First-principles data

DFT-r2SCAN run on Y2SbTe (R-3m) finished: volume of the unit cell (hexagonal axes, Z = 3) = 356.6 Å³, volume per atom = 29.72 Å³
DFT-r2SCAN run on orthorhombic InLiS₂ finished: volume of the unit cell (16 atoms) = 366.4 Å³
MACE-MPA-0 (machine-learned potential) run on Si₂GeO₆ (Ima2, no. 46) finished: conventional cell volume = 513.0 Å³, number of atoms in the cell = 36
DFT-PBEsol run on AlGaLa (P6̄m2, no. 187) finished: unit cell volume (Z = 1) = 71.34 Å³
DFT-r2SCAN run on Nb₂SnSrO₈ (C2/m, no. 12) finished: unit-cell volume = 391.6 Å³, number of atoms in the cell = 24
r2SCAN+rVV10 run on Ni₂Co₂W₃NbGe₄ (Pm, no. 6) finished: cell volume = 160.4 Å³, number of formula units Z = 1
DFT-HSE06 run on In2Al2N3As (Pm) finished: unit-cell volume = 121.8 Å³, number of atoms in the cell = 8
vdW-DF-cx run on Zn₅CdSe₆ (P3m1, no. 156) finished: conventional cell volume = 281.9 Å³, number of formula units Z = 1
r2SCAN+rVV10 run on NiTe (R-3m) finished: unit cell volume (hexagonal axes, 12 atoms) = 251.8 Å³
DFT-PBEsol run on BiAu₄In₂Sb (Amm2, no. 38) finished: unit-cell volume = 695.5 Å³, number of formula units Z = 4, volume per atom = 21.74 Å³
DFT-r2SCAN run on CsRbNa2(O2)2 (P-3m1) finished: unit cell volume (8 atoms) = 140.7 Å³
optB88-vdW run on L12 FeNi₃ finished: cell volume = 44.11 Å³, number of formula units Z = 1
PBEsol+U run on VSn₂ScO₆ (P4/mmm, no. 123) finished: volume of the unit cell = 122.7 Å³, number of formula units Z = 1
SevenNet-0 (machine-learned potential) run on VCaS₃ (Cmc2₁, no. 36) finished: volume of the unit cell = 418.8 Å³, number of formula units Z = 4
r2SCAN+rVV10 run on C₃₀H₁₈CuN₂O₈Re₂S₁₀ (P1̄, no. 2) finished: unit cell volume (71 atoms) = 874.0 Å³
r2SCAN+rVV10 run on CuCs₂F₆ (I4/mmm, no. 139) finished: conventional cell volume (18 atoms) = 341.3 Å³